Calculated properties

half-Heusler SnIrMn; rVV10; unit cell volume 237.2 Å³; number of atoms in the cell 12
LaFBrI in #160; r2SCAN+D3(BJ); unit cell volume (hexagonal axes) 350.6 Å³; number of formula units Z 3; volume per atom 29.21 Å³
ZrBi2SrO6 in #146; DFT-r2SCAN; unit cell volume (hexagonal axes, Z = 3) 475.0 Å³; volume per atom 15.83 Å³
W3NbTa2 in #65; DFT-r2SCAN; unit cell volume 201.8 Å³; number of formula units Z 2
orthorhombic NbAgO3 in #57; DFT-r2SCAN; unit cell volume 489.6 Å³; number of formula units Z 8
GdHAt2 in P63/mmc; rVV10; unit cell volume (Z = 2) 234.2 Å³
CdZnW4O10 in Amm2; DFT-r2SCAN; unit cell volume (32 atoms) 444.1 Å³; volume per atom 13.88 Å³
Bi2Au3K2Cs in #166; AM05; unit cell volume (hexagonal axes) 773.3 Å³; number of atoms in the cell 24